Q: What does PET-MAD-S 1.6 (machine-learned potential) give for Pt4S7Te (space group R3m)?
A: The C44 is 24.17 GPa, the polycrystalline Poisson's ratio ν (Hill average) is 0.303, the longitudinal wave velocity of the polycrystalline aggregate is 3.338 km/s, the speed of sound (shear waves, polycrystal) is 1.775 km/s and the Debye temperature ΘD from the average sound velocity is 212.0 K.

Task: estimate the r²SCAN with HSE06 band edges result for H_i in arsenopyrite-type RhP2 (space group P2_1/c, No. 14) (remark: further charges may be stable).
Answer: (-/+) transition level above the valence band 0.64 eV and (-/+) transition level below the conduction band 0.19 eV

Task: estimate the optB86b-vdW result for Na_Nb in Nb4N5 (space group I4/m, No. 87) (25% Na substitution).
Answer: density of states N(E) averaged over approximately EF ± 0.4 eV 0.204 states/eV per atom

Q: What does optPBE-vdW give for BaSrSTe (space group R3m)?
A: The volume is 35 Å³ per atom.